Simulation summary

fluorite-type PtGa$_2$ (Fm$\bar{3}$m, #225) was studied in PET-OMAD-S (machine-learned potential), where its cell volume V equals 207.4 Å³ and its number of atoms in the cell equals 12.
Within r2SCAN+U, ilmenite-type MnSnO3 (R-3) is found to have a cell volume (hexagonal axes) of 363.3 Å³ and a number of formula units Z of 6.
Within PET-OMat-S (machine-learned potential), Cs$_2$BaZnCdS$_4$ (Cm, #8) is found to have a conventional cell volume of 585.0 Å³ and a number of atoms in the cell of 18.
Within GGA-PBE, Sr$_2$ZrTiO$_6$ (Fm$\bar{3}$m, #225) is found to have a unit cell volume (40 atoms) of 534.9 Å³ and a volume per atom of 13.37 Å³.
Within GGA-PBEsol, Sr$_3$As$_2$ (P$\bar{3}$m1, #164) is found to have a unit-cell volume (5 atoms) of 158.4 Å³ and a volume per atom of 31.67 Å³.
Mg$_2$In$_6$Sn (P$\bar{1}$, #2) was studied in r2SCAN+rVV10, where its unit cell volume (9 atoms) equals 222.7 Å³ and its volume per atom equals 24.74 Å³.
Within MACE-MPA-0 (machine-learned potential), Y$_2$HfTiN$_2$O$_4$ (C2, #5) is found to have a volume of the conventional unit cell of 252.0 Å³ and a number of atoms in the cell of 20.
Ba$_3$MoO$_5$ (I4/mcm, #140) was studied in r²SCAN, where its cell volume (Z = 4) equals 652.7 Å³.